diamond-cubic germanium by r²SCAN => conventional cell volume 183.4 Å³, number of atoms in the cell 8
CsRbAgP (space group #40) by r²SCAN => conventional cell volume (Z = 4) 534.3 Å³
B2O3 (boron oxide) (space group #145) by r²SCAN => conventional cell volume (Z = 6) 218.4 Å³
C14H24Si2 (space group #12) by r2SCAN+D3(BJ) (remark: doubtful: the cell isn't fully relaxed) => conventional cell volume (80 atoms) 760.9 Å³
Mg4Rh5Ga (space group #123) by r²SCAN => conventional cell volume (Z = 1) 144.6 Å³
chalcopyrite AgAlSe2 (space group I-42d) by GGA-PBE => conventional cell volume 404.2 Å³, number of formula units Z 4
SrMgAmRuO6 (space group #7) by r²SCAN => conventional cell volume 240.2 Å³, number of formula units Z 2, volume per atom 12.01 Å³
Ni4AuIn (space group F-43m) by GGA-PBE => conventional cell volume 324.2 Å³, number of atoms in the cell 24
B2 NiAl (space group Pm-3m) by AM05 => conventional cell volume (2 atoms) 23.51 Å³, volume per atom 11.76 Å³
MnFePt6 (space group P4/mmm) by GGA-PBE => conventional cell volume 120.3 Å³, number of formula units Z 1
LiNbO3-type magnesium titanate (space group #161) by SevenNet-l3i5 (machine-learned potential) => conventional cell volume (hexagonal axes, Z = 6) 316.0 Å³
LiCo2AlO4 (space group #31) by r2SCAN+U => conventional cell volume 176.3 Å³, number of formula units Z 2
Rb2PbHfSe4 (space group #1) by r²SCAN => conventional cell volume 730.6 Å³, number of atoms in the cell 24
TiPd4Cu5 (space group #2) by r²SCAN => conventional cell volume 132.8 Å³, number of atoms in the cell 10, volume per atom 13.28 Å³
ZrGe3O8 (space group Cmmm) by rigid-ion Morse (force field) => conventional cell volume (24 atoms) 245.4 Å³, volume per atom 10.23 Å³
ordered Cd0.5Hg0.25Mg0.25Te (space group #25) by HSE06 => conventional cell volume (8 atoms) 279.5 Å³
Ti2CoRuPt2Al2 (space group C222) by HISS => conventional cell volume (16 atoms) 224.6 Å³
CSi7 (space group #8) by GGA-PBEsol => conventional cell volume (Z = 2) 274.6 Å³
ZrTiGe (space group #139) by SevenNet-l3i5 (machine-learned potential) => conventional cell volume (Z = 4) 220.9 Å³
Ta2Co2AlAs (space group #122) by SevenNet-0 (machine-learned potential) => conventional cell volume (24 atoms) 377.8 Å³
Ga2Te3 (gallium(III) telluride) (space group #12) by PET-OMAD-S+D3(BJ) (machine-learned potential) => conventional cell volume 563.3 Å³, number of formula units Z 4, volume per atom 28.16 Å³
simple cubic bismuth by PW91 => conventional cell volume 35.50 Å³, number of atoms in the cell 1
Na3Ca3AlAs4 (space group #186) by r2SCAN+rVV10 => conventional cell volume 543.0 Å³, number of atoms in the cell 22
PbSnTe2 (space group #123) by vdW-DF => conventional cell volume 148.5 Å³, number of formula units Z 1
PdSnIn2 (space group #65) by HSE06 => conventional cell volume 198.2 Å³, number of atoms in the cell 8, volume per atom 24.77 Å³
WNbSi (space group #59) by r²SCAN => conventional cell volume 94.44 Å³, number of formula units Z 2
face-centered cubic tin by GGA-PBEsol => conventional cell volume (4 atoms) 105.7 Å³
Ca3LaGa2 (space group #26) by r²SCAN => conventional cell volume (12 atoms) 355.8 Å³, volume per atom 29.65 Å³
Sn2Si3C5 (space group #8) by PET-OMat-S (machine-learned potential) => conventional cell volume 252.2 Å³, number of formula units Z 2, volume per atom 12.61 Å³
VSnO4 (space group #65) by GGA-PBEsol => conventional cell volume (Z = 2) 131.1 Å³
Ca4Bi2O (space group #139) by r²SCAN => conventional cell volume 370.3 Å³, number of atoms in the cell 14
W7Mo (space group #12) by EAM (force field) => conventional cell volume 253.9 Å³, number of formula units Z 2